Simulation summary

α-Pb3V2O8 by r2SCAN meta-GGA → position of the strongest Raman peak 846 cm⁻¹, percent of the area under the Raman spectrum due to the strongest band 23, scattering efficiency of the strongest Raman-active phonon 570 ×10⁻⁹ per cm per sr, spectrally integrated Raman efficiency (all bands) 2500 ×10⁻⁹ per cm per sr, orientationally averaged clamped-ion permittivity 5.00
MgS (R3m, #160) by r2SCAN meta-GGA → position of the strongest Raman peak 330 cm⁻¹, percent of the area under the Raman spectrum due to the strongest band 29, scattering efficiency of the strongest Raman-active phonon 8.1 ×10⁻⁹ per cm per sr, spectrally integrated Raman efficiency (all bands) 28 ×10⁻⁹ per cm per sr, orientationally averaged clamped-ion permittivity 3.76; vs experiment: MgS (rock-salt, Fm-3m): electronic permittivity = 5.11
ZnWO4 (P2/c, #13) by r2SCAN meta-GGA → position of the strongest Raman peak 901 cm⁻¹, percent of the area under the Raman spectrum due to the strongest band 42, scattering efficiency of the strongest Raman-active phonon 990 ×10⁻⁹ per cm per sr, spectrally integrated Raman efficiency (all bands) 2300 ×10⁻⁹ per cm per sr, orientationally averaged clamped-ion permittivity 4.90
ordered MgTe0.75S0.25 (Pmm2, #25) by r²SCAN+rVV10 and r²SCAN → position of the strongest Raman peak 114 cm⁻¹, percent of the area under the Raman spectrum due to the strongest band 22, scattering efficiency of the strongest Raman-active phonon 67 ×10⁻⁹ per cm per sr, spectrally integrated Raman efficiency (all bands) 310 ×10⁻⁹ per cm per sr, orientationally averaged clamped-ion permittivity 4.78
D03 Fe3Co (Fm-3m) by r2SCAN meta-GGA → position of the strongest Raman peak 254 cm⁻¹
AgGeF5 (C2/c, #15) by r2SCAN meta-GGA → position of the strongest Raman peak 625 cm⁻¹, percent of the area under the Raman spectrum due to the strongest band 61, scattering efficiency of the strongest Raman-active phonon 99 ×10⁻⁹ per cm per sr, spectrally integrated Raman efficiency (all bands) 160 ×10⁻⁹ per cm per sr, orientationally averaged clamped-ion permittivity 2.19
LiPdAl2 (Fm-3m) by r2SCAN meta-GGA → position of the strongest Raman peak 270 cm⁻¹
AgIn4GaSe8 (P-42m, #111) by r²SCAN+rVV10 and r²SCAN → position of the strongest Raman peak 159 cm⁻¹, percent of the area under the Raman spectrum due to the strongest band 22, scattering efficiency of the strongest Raman-active phonon 3400 ×10⁻⁹ per cm per sr, spectrally integrated Raman efficiency (all bands) 16000 ×10⁻⁹ per cm per sr, orientationally averaged clamped-ion permittivity 7.18
dehydroxylated pyrophyllite (Al2Si4O11) by r²SCAN+rVV10 and r²SCAN → position of the strongest Raman peak 250 cm⁻¹, percent of the area under the Raman spectrum due to the strongest band 40, scattering efficiency of the strongest Raman-active phonon 28 ×10⁻⁹ per cm per sr, spectrally integrated Raman efficiency (all bands) 71 ×10⁻⁹ per cm per sr, orientationally averaged clamped-ion permittivity 2.37
HgAsP (P3m1, #156) by r²SCAN+rVV10 and r²SCAN → position of the strongest Raman peak 340 cm⁻¹, percent of the area under the Raman spectrum due to the strongest band 51, scattering efficiency of the strongest Raman-active phonon 13000 ×10⁻⁹ per cm per sr, spectrally integrated Raman efficiency (all bands) 25000 ×10⁻⁹ per cm per sr, orientationally averaged clamped-ion permittivity 13.65
Al3AsTe3 (Cm, #8) by r²SCAN+rVV10 and r²SCAN → position of the strongest Raman peak 126 cm⁻¹, percent of the area under the Raman spectrum due to the strongest band 37, scattering efficiency of the strongest Raman-active phonon 3500 ×10⁻⁹ per cm per sr, spectrally integrated Raman efficiency (all bands) 9300 ×10⁻⁹ per cm per sr, orientationally averaged clamped-ion permittivity 7.77
PbV2O6 (C2/m) by r²SCAN+rVV10 and r²SCAN → position of the strongest Raman peak 966 cm⁻¹, percent of the area under the Raman spectrum due to the strongest band 24, scattering efficiency of the strongest Raman-active phonon 1900 ×10⁻⁹ per cm per sr, spectrally integrated Raman efficiency (all bands) 7800 ×10⁻⁹ per cm per sr, orientationally averaged clamped-ion permittivity 5.20
Zr2MoO4(PO4)2 (Pbcn, #60) by r2SCAN meta-GGA → position of the strongest Raman peak 986 cm⁻¹, percent of the area under the Raman spectrum due to the strongest band 15, scattering efficiency of the strongest Raman-active phonon 120 ×10⁻⁹ per cm per sr, spectrally integrated Raman efficiency (all bands) 770 ×10⁻⁹ per cm per sr, orientationally averaged clamped-ion permittivity 3.11
BaPdWO6 (P312, #149) by r2SCAN meta-GGA → position of the strongest Raman peak 591 cm⁻¹, percent of the area under the Raman spectrum due to the strongest band 46, scattering efficiency of the strongest Raman-active phonon 1500 ×10⁻⁹ per cm per sr, spectrally integrated Raman efficiency (all bands) 3200 ×10⁻⁹ per cm per sr, orientationally averaged clamped-ion permittivity 5.07
Ba2ZrTiN4 (P4mm, #99) by r2SCAN meta-GGA → position of the strongest Raman peak 779 cm⁻¹, percent of the area under the Raman spectrum due to the strongest band 20, scattering efficiency of the strongest Raman-active phonon 880 ×10⁻⁹ per cm per sr, spectrally integrated Raman efficiency (all bands) 4500 ×10⁻⁹ per cm per sr, orientationally averaged clamped-ion permittivity 7.16
La3Sb5O12 (I-43m) by r2SCAN meta-GGA → position of the strongest Raman peak 160 cm⁻¹, percent of the area under the Raman spectrum due to the strongest band 18, scattering efficiency of the strongest Raman-active phonon 260 ×10⁻⁹ per cm per sr, spectrally integrated Raman efficiency (all bands) 1400 ×10⁻⁹ per cm per sr, orientationally averaged clamped-ion permittivity 4.46
Mg3(AsO4)2 (P2_1/c, #14) by r2SCAN meta-GGA → position of the strongest Raman peak 878 cm⁻¹, percent of the area under the Raman spectrum due to the strongest band 27, scattering efficiency of the strongest Raman-active phonon 66 ×10⁻⁹ per cm per sr, spectrally integrated Raman efficiency (all bands) 250 ×10⁻⁹ per cm per sr, orientationally averaged clamped-ion permittivity 2.62
Ag3TaSe2S2 (Cmm2, #35) by r²SCAN+rVV10 and r²SCAN → position of the strongest Raman peak 241 cm⁻¹, percent of the area under the Raman spectrum due to the strongest band 17, scattering efficiency of the strongest Raman-active phonon 390 ×10⁻⁹ per cm per sr, spectrally integrated Raman efficiency (all bands) 2400 ×10⁻⁹ per cm per sr, orientationally averaged clamped-ion permittivity 4.89
La3Y13O24 (P1, #1) by r2SCAN meta-GGA → position of the strongest Raman peak 355 cm⁻¹, percent of the area under the Raman spectrum due to the strongest band 13, scattering efficiency of the strongest Raman-active phonon 34 ×10⁻⁹ per cm per sr, spectrally integrated Raman efficiency (all bands) 270 ×10⁻⁹ per cm per sr, orientationally averaged clamped-ion permittivity 3.82
CuBO2 (I-42d, #122) by r2SCAN meta-GGA → position of the strongest Raman peak 147 cm⁻¹, percent of the area under the Raman spectrum due to the strongest band 57, scattering efficiency of the strongest Raman-active phonon 190 ×10⁻⁹ per cm per sr, spectrally integrated Raman efficiency (all bands) 340 ×10⁻⁹ per cm per sr, orientationally averaged clamped-ion permittivity 4.32
Ba(BF4)2 (C2/m, #12) by r2SCAN meta-GGA → position of the strongest Raman peak 785 cm⁻¹, percent of the area under the Raman spectrum due to the strongest band 35, scattering efficiency of the strongest Raman-active phonon 13 ×10⁻⁹ per cm per sr, spectrally integrated Raman efficiency (all bands) 37 ×10⁻⁹ per cm per sr, orientationally averaged clamped-ion permittivity 2.01
Cu4ZrTe4 (I-42m, #121) by r²SCAN+rVV10 and r²SCAN → position of the strongest Raman peak 201 cm⁻¹, percent of the area under the Raman spectrum due to the strongest band 47, scattering efficiency of the strongest Raman-active phonon 9400 ×10⁻⁹ per cm per sr, spectrally integrated Raman efficiency (all bands) 20000 ×10⁻⁹ per cm per sr, orientationally averaged clamped-ion permittivity 10.35
SnSb2Se5 (P1, #1) by r²SCAN+rVV10 and r²SCAN → position of the strongest Raman peak 175 cm⁻¹, percent of the area under the Raman spectrum due to the strongest band 14, scattering efficiency of the strongest Raman-active phonon 4200 ×10⁻⁹ per cm per sr, spectrally integrated Raman efficiency (all bands) 30000 ×10⁻⁹ per cm per sr, orientationally averaged clamped-ion permittivity 6.94
Sr2MgGe2O7 (P-421m) by r2SCAN meta-GGA → position of the strongest Raman peak 770 cm⁻¹, percent of the area under the Raman spectrum due to the strongest band 35, scattering efficiency of the strongest Raman-active phonon 73 ×10⁻⁹ per cm per sr, spectrally integrated Raman efficiency (all bands) 210 ×10⁻⁹ per cm per sr, orientationally averaged clamped-ion permittivity 2.91
Ca8N4S (F-43m, #216) by r2SCAN meta-GGA → position of the strongest Raman peak 336 cm⁻¹, percent of the area under the Raman spectrum due to the strongest band 34, scattering efficiency of the strongest Raman-active phonon 6700 ×10⁻⁹ per cm per sr, spectrally integrated Raman efficiency (all bands) 20000 ×10⁻⁹ per cm per sr, orientationally averaged clamped-ion permittivity 7.59
Mg3MoO6 (R3, #146) by r2SCAN meta-GGA → position of the strongest Raman peak 791 cm⁻¹, percent of the area under the Raman spectrum due to the strongest band 28, scattering efficiency of the strongest Raman-active phonon 300 ×10⁻⁹ per cm per sr, spectrally integrated Raman efficiency (all bands) 1100 ×10⁻⁹ per cm per sr, orientationally averaged clamped-ion permittivity 4.25
Zn2AuGaTe4 (I-42m, #121) by r²SCAN+rVV10 and r²SCAN → position of the strongest Raman peak 140 cm⁻¹, percent of the area under the Raman spectrum due to the strongest band 60, scattering efficiency of the strongest Raman-active phonon 8600 ×10⁻⁹ per cm per sr, spectrally integrated Raman efficiency (all bands) 14000 ×10⁻⁹ per cm per sr, orientationally averaged clamped-ion permittivity 10.37
YNbRh2Sb2 (Pmn21) by r2SCAN meta-GGA → position of the strongest Raman peak 243 cm⁻¹, percent of the area under the Raman spectrum due to the strongest band 18, scattering efficiency of the strongest Raman-active phonon 2500 ×10⁻⁹ per cm per sr, spectrally integrated Raman efficiency (all bands) 14000 ×10⁻⁹ per cm per sr, orientationally averaged clamped-ion permittivity 16.75